First-principles data

Within MACE-MPA-0 (machine-learned potential), Nb5Cu (P2/m) is found to have a volume of the unit cell (6 atoms) of 103.4 Å³.

Li4GaBSb2 (R-3m) was studied in PBE, where its volume of the unit cell (hexagonal axes, 48 atoms) equals 829.5 Å³.